Computed values

Crystal  Symmetry  Method  Result
AlY₂La₃O₉  #156  hybrid DFT (HSE06)  unit cell volume 212.3 Å³; number of formula units Z 1; volume per atom 14.15 Å³
AlCu₆La₂  #164  PET-OMat-S (machine-learned potential)  unit cell volume (Z = 1) 159.6 Å³
TlInH2S2  P-1  HSE06+D3(BJ)  unit cell volume (Z = 2) 263.2 Å³; volume per atom 21.93 Å³
YbBa₂F₆  #64  DFT (r2SCAN)  unit cell volume (36 atoms) 645.1 Å³
MgAlON  Pca21  DFT (r2SCAN)  unit cell volume 177.8 Å³; number of formula units Z 4
La2Cl3Br3  P-6  PET-MAD-S 1.6 (machine-learned potential)  unit cell volume 232.1 Å³; number of formula units Z 1
Gd2La2ON3  Pm  DFT (r2SCAN)  unit cell volume (8 atoms) 132.7 Å³
ZnSr₂O₂Cl₂  #12  r2SCAN+rVV10  unit cell volume (Z = 2) 280.8 Å³